{"compound": "rock-salt NaF", "space_group": "#225", "observed": "band gap = 11.6 eV (NaCl structure)", "method": "r2SCAN+rVV10", "computed VBM–CBM gap [eV]": 7.29}